Sr2BiVO6 (Cmc21) by r2SCAN shifted to the HSE06 gap -> refractive index at 589 nm (along a) 2.01, refractive index at 589 nm (along b) 1.96, refractive index at 589 nm (along c) 2.08
Bi2TiO5 (C2/c) by r2SCAN shifted to the HSE06 gap -> refractive index at 589 nm (along b) 2.27, refractive index at 589 nm (along c) 2.29, refractive index at 589 nm (perpendicular to the bc plane) 2.30
RbPb$_{2}$P$_{5}$O$_{15}$ (Pc) by r2SCAN shifted to the HSE06 gap + spin-orbit coupling -> refractive index at 589 nm (along a) 1.73, refractive index at 589 nm (along b) 1.75, refractive index at 589 nm (perpendicular to the ab plane) 1.75
RbTl2NbBr8 (P2/m) by r2SCAN+rVV10 shifted to the HSE06 gap -> refractive index at 589 nm (at 4° from c) 1.41, refractive index at 589 nm (along b) 1.55, refractive index at 589 nm (nearly perpendicular to the bc plane) 2.51